Simulation summary

Task: estimate the r2SCAN+rVV10 result for Sr2CaO3 [P-3m1, trigonal] (partner: Ag(001)).
Answer: work of adhesion to Ag(001) by r2SCAN+rVV10 0.68 J/m²